Calculated properties

Formula	Symmetry	Theory	E above hull [meV per atom]	D(EF) [per eV per atom]	Bare Sommerfeld coefficient [mJ/(mol K²)]	D_calc [g/cc]	Heat of formation with spin-orbit effects included [eV per atom]
Mn2Fe3Sn(PO4)6	P1	r²SCAN+U	30	0.16	13.7	3.61	-2.240